First-principles data

With r²SCAN+U+rVV10, we obtain for tungsten(III) chloride in P1 (remark: without LO-TO splitting) a highest zone-center phonon of 362 cm⁻¹.

Calculations on TiVMoCu in F-43m with SG4 (remark: without LO-TO splitting) yield a highest zone-center phonon of 259 cm⁻¹.

Calculations on Na₂Co(HPO₃)₂ in P2₁2₁2₁ with r²SCAN+U (remark: without LO-TO splitting) yield a highest zone-center phonon of 2511 cm⁻¹.

Calculations on Sr₃Si₄P₆ in P2₁/m with DFT (r2SCAN) (remark: has imaginary modes; without LO-TO splitting) yield a highest zone-center phonon of 514 cm⁻¹.

Calculations on InSiS₃ in P-31m with DFT (LDA) (remark: without LO-TO splitting) yield a highest zone-center phonon of 573 cm⁻¹.

With PET-OMAD-S (machine-learned potential), we obtain for Ta₃Pd in Pm-3n (remark: without LO-TO splitting) a highest zone-center phonon of 241 cm⁻¹.

Calculations on Au₄AgIn in C2/m (under uniaxial strain of +1.6% in the [001] direction, other dimensions fixed) with DFT (PBEsol) (remark: without LO-TO splitting) yield a highest zone-center phonon of 150 cm⁻¹.

With DFT (r2SCAN), we obtain for SRO in C2/c (remark: has imaginary modes; without LO-TO splitting) a highest zone-center phonon of 679 cm⁻¹.

Calculations on C₁₈Cl₁₂ in C2/c with PET-MAD-S 1.6+D3(BJ) (machine-learned potential) (remark: without LO-TO splitting) yield a highest zone-center phonon of 1517 cm⁻¹.

Calculations on ordered Ba₀.₈Sr₀.₂Te in R-3m (uniaxial strain ε = +2.4% along [0001]) with SevenNet-0 (machine-learned potential) (remark: without LO-TO splitting) yield a highest zone-center phonon of 112 cm⁻¹.

Calculations on potassium aluminate in Pbca (+1.6% biaxial strain in (001), no Poisson relaxation) with DFT (r2SCAN) (remark: without LO-TO splitting) yield a highest zone-center phonon of 908 cm⁻¹.

Calculations on ordered In₀.₅Ga₀.₅Sb in Cm with DFT (r2SCAN) (remark: without LO-TO splitting) yield a highest zone-center phonon of 209 cm⁻¹.